DFT results

- BiCrO3 (R3m): r²SCAN+U energy above hull 44 meV/atom, density 8.33 g/cm³, formation energy with spin-orbit coupling -1.743 eV/atom [expt.: BiCrO3 (perovskite, C2/c): density = 8.715 g/cm³ (from unit-cell volume)]
- Rb4Au7Sn2(10-11) slab (R-3m), terminated by half a layer of Au over RbAu: DFT-r2SCAN surface energy 0.48 J/m²
- Hf3N4 (Cmcm): DFT-r2SCAN density 11.82 g/cm³, cohesive energy 7.32 eV/atom [expt.: Hf3N4 (cubic (c-Hf3N4), I-43d): density = 13.06 g/cm³]
- Zr3TiO (Pm-3m): DFT-r2SCAN volume 17.9 Å³ per atom
- FeI3 (R-3): r²SCAN+rVV10 density 5.191 g/cm³, mean distance to the nearest neighbour 2.766 Å, lattice constant a 6.953 Å, lattice constant c 20.01 Å, mean distance from the Fe site to its 6 nearest neighbours 2.767 Å
- FeAsTe (P21/c): DFT-r2SCAN highest zone-centre vibration of the computed cell 324.3 cm⁻¹
- LaGaOS2 (Pbcm), interstitial H, in the growth that favours it most: r²SCAN with HSE06 band edges formation energy with Fermi level in mid gap 1.76 eV
- LuBiPo3 (R3m): HSE06+D3 (remark: without spin-orbit coupling) calculated band gap 0.55 eV
- PaHfCo2 (I4/mmm): DFT-r2SCAN largest atomic moment 1.39 μB, magnetisation 0.00 T, size of the spin polarisation at Fermi level 0.00 %, lead of parallel spins over the best other order -15 meV per magnetic atom
- BeZnS2 (Pmc21): PET-OMat-S+D3(BJ) (machine-learned potential) shear modulus (Hill average) 45.35 GPa, Young's modulus (Hill average) 115.8 GPa, energy relative to the P-4m2 structure -6.31 meV/atom, Poisson's ratio (Hill average) 0.277, longitudinal speed of sound in a polycrystal 6.501 km/s, transverse speed of sound in a polycrystal 3.612 km/s
- Zr4AuGa (P4/mcc): DFT-r2SCAN permittivity at 633 nm (ε1) -3.5, permittivity at 633 nm (ε2) 21
- PtSeS (P3m1): DFT-r2SCAN energy of formation -0.44 eV per atom
- Y3RhPt2Zn2In (Amm2): DFT-r2SCAN elastic constant (C44) 30.7 GPa, elastic constant (C55) 36.3 GPa, elastic constant (C66) 48.5 GPa
- Sr6PtN (C2/m): r²SCAN+rVV10 nearest neighbours (Sr–N) 2.64 Å, nearest neighbours (Sr–Pt) 2.95 Å
- YC(010) slab (C2/m), 3.5 Å film: DFT-r2SCAN density of states within about 0.2 eV of the Fermi level 0.819 states/eV per atom
- ordered Y2PSe0.5S0.5 (P2/m): DFT-r2SCAN elastic constant (C46) 22.1 GPa
- ordered Cd0.2Zn0.8Se0.2Te0.8(11-20) slab (R3m), 8.6 Å film: Stillinger-Weber (force field) surface energy 0.67 J/m²
- BaAgSi (P63/mmc): BLYP lowest optical phonon at the zone centre (negative if imaginary) 55.11 cm⁻¹
- MgC2 (P42/mnm), Mg 2p XPS peak, reference: magnesium, in space group 194: DFT-r2SCAN binding energy from the valence band top 48.86 eV, binding energy shift -0.64 eV, initial state part of the shift -2.64 eV, screening part of the shift 2.00 eV
- BaSr2LaIr (P4/mmm): DFT-r2SCAN plasma frequency 2.31 eV, rms Fermi velocity 3.34 ×10⁵ m/s, resistivity times mean free path 33.1 ×10⁻¹⁶ Ω m², lowest plasma frequency 2.18 eV, highest plasma frequency 2.55 eV, resistivity times mean free path along best axis 27.7 ×10⁻¹⁶ Ω m²
- ordered ZrGe0.75Si1.25 (I-4m2): DFT-r2SCAN density 5.78 g/cm³, energy above competing phases 11 meV/atom, cohesive energy 5.46 eV/atom, states at Fermi level 0.23 per eV per atom
- Rb2Y2TiSe6 (C2/m): r²SCAN+rVV10 field gradient Vzz (Rb) -5.33 ×10²¹ V/m², field gradient's asymmetry (Rb) 0.27, quadrupole coupling size (Rb) 17.2 MHz, highest NQR line (Rb) 8.71 MHz, field gradient Vzz (Y) 1.05 ×10²¹ V/m², field gradient's asymmetry (Y) 0.17
- ilmenite-type ZnGeO3: HSE03 highest zone-centre vibration of the computed cell 717.9 cm⁻¹
- Ba2InNbO6 (Fm-3m), Ba-site vacancy, in the growth that favours it most: r²SCAN with HSE06 band edges (remark: further charges may be stable) formation energy with Fermi level at valence band top (charge +2) 3.30 eV, formation energy with Fermi level at valence band top (charge 0) 4.32 eV, formation energy with Fermi level at valence band top (charge -1) 4.80 eV, formation energy with Fermi level at valence band top (charge -2) 5.52 eV
- KYPuCl6 (P-31c): DFT-HSE06 calculated least direct gap 1.72 eV
- W2MoSiC4 (P3m1), P3m1 order with 40% unlike pairs: DFT-r2SCAN lattice constant a 3.125 Å, lattice constant c 11.45 Å, density 9.258 g/cm³, mean distance to the nearest neighbour 1.961 Å
- rhombohedral Ca3SiO5, Cl incorporated on the O sublattice, site 3a at 0 0 0.83: DFT-HSE06 (remark: further charges may be stable; The perfect crystal gains by a distortion that a defect or a carrier set off in another calculation, so it is probably unstable at 0 K, and these numbers are for the undistorted form) transition level above valence band (+1/0) 4.75 eV, transition level below conduction band (+1/0) 0.07 eV
- Sc4FeAu3 (P4/mmm): r²SCAN + SOC spin magnetisation 0.09 T
- Pr7C3I10 (P-1): r²SCAN+rVV10 states at Fermi level with spin-orbit coupling 0.21 per eV per atom
- Ba2ZnAsBi (P21/m), -3% biaxial strain in the (010) plane: DFT-HSE06 lattice constant a 7.759 Å, lattice constant b 4.779 Å, lattice constant c 9.810 Å, density 5.947 g/cm³, mean distance to the nearest neighbour 2.759 Å, shortest distance from Bi to its first shell of neighbours 2.804 Å
- RhCu3Al6 (P3m1): DFT-r2SCAN mean Bader charge (Rh) -3.87 e, mean Bader charge (Cu) -1.91 e, mean Bader charge (Al) 1.60 e
- Ba2In4Ga3Sn (P-4m2): DFT-r2SCAN permittivity at 633 nm (ε1) -2.3, permittivity at 633 nm (ε2) 26